DFT results

ScRhPtSn [F-43m] was studied in r2SCAN meta-GGA, where its atomic volume equals 17.0 Å3/atom.
Within r2SCAN meta-GGA, CaCuSb2 [P4/nmm] is found to have an atomic volume of 24.0 Å3/atom.